Simulation summary

At the r²SCAN level, the 155Gd nuclear gamma resonance (NGR) spectrum of hexagonal Al3RhGd2 (P6_3/mmc) shows an isomer shift against a source in SmPd3 (Gd) of 0.27 mm/s, a quadrupole coupling (Gd) of 2.77 mm/s, a field gradient Vzz (Gd) of 6.29 ×10²¹ V/m² and a field gradient's asymmetry (Gd) of 0.10. At the r²SCAN level, the 155Gd nuclear gamma resonance (NGR) spectrum of monoclinic GdB3O6 (C2/c) shows an isomer shift against a source in SmPd3 (Gd) of 0.62 mm/s, a quadrupole coupling (Gd) of -5.45 mm/s, a field gradient Vzz (Gd) of -12.4 ×10²¹ V/m² and a field gradient's asymmetry (Gd) of 0.24. According to r2SCAN+rVV10, the 155Gd Mössbauer spectrum of Ba3GdLuS6 (R-3c) has an isomer shift against a source in SmPd3 (Gd) of 0.52 mm/s, a quadrupole coupling (Gd) of -7.89 mm/s, a field gradient Vzz (Gd) of -17.9 ×10²¹ V/m² and a field gradient's asymmetry (Gd) of 0.00. At the r²SCAN level, the 155Gd Mössbauer spectrum of Cs3GdF6 (I4/m) shows an isomer shift against a source in SmPd3 (Gd) of 0.54 mm/s, a quadrupole coupling (Gd) of 0.58 mm/s, a field gradient Vzz (Gd) of 1.31 ×10²¹ V/m² and a field gradient's asymmetry (Gd) of 0.00.